Task: estimate the PET-OMat-S (machine-learned potential) result for CdZn2S3 (P3m1).
Answer: unit cell volume (Z = 2) 265.2 Å³

Task: estimate the PBEsol result for NaScSn₂O₆ (R3, no. 146).
Answer: unit cell volume (hexagonal axes, 30 atoms) 363.5 Å³ and volume per atom 12.12 Å³

Task: estimate the r2SCAN+rVV10 result for MgGa₂SiAs₄ (P222₁, no. 17).
Answer: unit cell volume (Z = 2) 365.9 Å³

Task: estimate the r2SCAN+SOC result for Zr2TiCu (P42/mmc).
Answer: unit cell volume 148.3 Å³ and number of formula units Z 2

Task: estimate the revTPSS result for rocksalt AlSb (Fm3̄m, no. 225).
Answer: unit cell volume 184.3 Å³, number of atoms in the cell 8 and volume per atom 23.03 Å³

Task: estimate the HSE06 result for ordered Ga₀.₆In₀.₄ (R3̄m, no. 166).
Answer: unit cell volume (hexagonal axes) 343.3 Å³ and number of atoms in the cell 15

Task: estimate the HSE06 result for Li₂SiTe₃ (Imm2, no. 44).
Answer: unit cell volume (12 atoms) 351.5 Å³

Task: estimate the r²SCAN result for Au₃InGa₇ (R3̄c, no. 167).
Answer: unit cell volume (hexagonal axes, 66 atoms) 1243 Å³

Task: estimate the SOGGA result for NiPt₅Cu₄Ga₂ (C2/m, no. 12).
Answer: unit cell volume (24 atoms) 314.1 Å³

Q: What does r²SCAN give for La4FeSi (P-1)?
A: The unit cell volume (Z = 2) is 354.1 Å³ and the volume per atom is 29.51 Å³.

Task: estimate the SevenNet-0 (machine-learned potential) result for ErVC2 (R-3m).
Answer: unit cell volume (hexagonal axes, Z = 3) 141.4 Å³

Task: estimate the r²SCAN result for Pb₂InGa₃O₈ (R3̄m, no. 166).
Answer: unit cell volume (hexagonal axes) 554.9 Å³ and number of formula units Z 3